Formula & Symmetry & System & Method & Remark & Highest-frequency Γ mode without LO–TO splitting [1/cm] \\
\hline
AgIn2GaF6 & P-3m1 & - & PET-MAD-S 1.6 (machine-learned potential) & without LO-TO splitting & 503 \\
Ba5Mg & C2/m & - & HSE06 & without LO-TO splitting & 152 \\
orthorhombic Mg$_3$Hf$_3$NiPd$_5$ & Cmm2 & pressurized to 16 GPa & PET-MAD-S 1.6 (machine-learned potential) & without LO-TO splitting & 341 \\
tetragonal YZrPb & P4/nmm & - & HSE06 & without LO-TO splitting & 218 \\
CuCrHfS4 & Cm & - & r²SCAN & without LO-TO splitting & 391 \\
Cs2AgAuTe2 & P-6m2 & - & LDA+SOC & without LO-TO splitting & 157 \\
monoclinic CuGa$_5$S$_8$ & C2 & - & r²SCAN & without LO-TO splitting & 387 \\
monoclinic trivanadium pentoxide & P2/c & - & r2SCAN+U & without LO-TO splitting & 745 \\
trigonal CoNi$_2$Cu$_3$Sn$_6$ & P3m1 & - & MACE-MPA-0 (machine-learned potential) & without LO-TO splitting & 217 \\
tetragonal Ba$_2$Cd$_2$As$_2$O & I4/mmm & same cell size and shape as Ba$_2$Mg$_2$As$_2$O & MACE-MPA-0 (machine-learned potential) & without LO-TO splitting & 451 \\
orthorhombic SrGa$_4$S$_7$ & Pmn2$_1$ & - & r²SCAN & without LO-TO splitting & 423 \\
monoclinic Ba$_4$GeI$_4$ & C2/m & - & r2SCAN+rVV10 & without LO-TO splitting & 143 \\
cubic ZrAgZn$_4$ & F$\bar{4}$3m & - & MACE-MPA-0 (machine-learned potential) & without LO-TO splitting & 245 \\
Li3PdGa2Al3 & P-62m & - & r²SCAN & without LO-TO splitting & 382 \\
Hf2TiSe4Te2 & C2/m & - & r2SCAN+D3(BJ) & without LO-TO splitting & 265 \\